Task: estimate the DFT-r2SCAN result for Sc$_3$Fe$_2$Si$_3$ (space group Cmcm).
Answer: bulk modulus K 110 GPa

Q: What does DFT-r2SCAN give for WPt$_3$Zn$_2$ (space group P4/mmm)?
A: The bulk modulus K is 221 GPa.

Task: estimate the DFT-PBEsol result for KInF$_3$ (space group R3).
Answer: bulk modulus K 28 GPa

Q: What does DFT-r2SCAN give for ordered Hf$_{0.5}$Zr$_{0.5}$B$_2$ (space group P6/mmm) (1 + 1 superlattice)?
A: The bulk modulus K is 250 GPa.

Task: estimate the DFT-r2SCAN result for LBO (LBO) (space group Pna2$_1$).
Answer: bulk modulus K 88 GPa

Task: estimate the DFT-r2SCAN result for ordered Mg$_{0.5}$Zn$_{0.5}$Au (space group Fm$\bar{3}$m).
Answer: bulk modulus K 112 GPa

Task: estimate the MACE-MPA-0 (machine-learned potential) result for Nb$_5$IrGa$_2$ (space group I4/mmm).
Answer: bulk modulus K 167 GPa

Q: What does DFT-r2SCAN give for Y2Co3NiGe4 (space group P-4m2)?
A: The bulk modulus K is 136 GPa.

Task: estimate the r²SCAN+rVV10 result for LiVP2O7 (space group P21).
Answer: bulk modulus K 70 GPa

Task: estimate the DFT-r2SCAN result for LaSc$_2$Ag$_2$In$_2$ (space group R$\bar{3}$m).
Answer: bulk modulus K 62 GPa

Task: estimate the DFT-r2SCAN result for SnTaS$_3$ (space group Pnma).
Answer: bulk modulus K 27 GPa

Task: estimate the r²SCAN+rVV10 result for Cs3RbCr3GeBr6Cl6 (space group R-3m).
Answer: bulk modulus K 33 GPa